Calculated properties

## GdSI (Pmmn)
PET-OMat-S+D3(BJ) (machine-learned potential) results
unit cell volume (6 atoms): 203.5 Å³
volume per atom: 33.92 Å³

## BiPO4 (I41/a)
PBEsol results
unit cell volume: 280.5 Å³
number of atoms in the cell: 24
volume per atom: 11.69 Å³

## pyrite-type nickel diselenide
BEEF-vdW results
unit cell volume (Z = 4): 217.9 Å³
volume per atom: 18.16 Å³

## Cs₂CaZn₂Se₄ (C2/m)
r2SCAN results
unit cell volume (18 atoms): 538.3 Å³

## PtCu₃Al₈ (C2)
PBE results
unit cell volume: 367.7 Å³
number of atoms in the cell: 24

## Bi₃Te₄ (Cmmm)
MACE-MPA-0 (machine-learned potential) results
unit cell volume: 518.7 Å³
number of atoms in the cell: 14

## Ba2SnTe3 (C2/c)
HSE06 results
unit cell volume (24 atoms): 975.9 Å³

## CuCd₂InS₄ (Cm)
r2SCAN results
unit cell volume: 373.3 Å³
number of formula units Z: 2
volume per atom: 23.33 Å³

## Ta₇Ni (I4/mmm)
BEEF-vdW results
unit cell volume: 279.6 Å³
number of formula units Z: 2
volume per atom: 17.48 Å³

## In3AsP2 (Cc)
r2SCAN+rVV10 results
unit cell volume (Z = 4): 631.7 Å³

## AgThCuS₃ (Cmcm)
r2SCAN results
unit cell volume (24 atoms): 510.5 Å³

## Ti₃CN₂ (P3̄m1)
PET-OMat-S (machine-learned potential) results
unit cell volume: 58.88 Å³
number of formula units Z: 1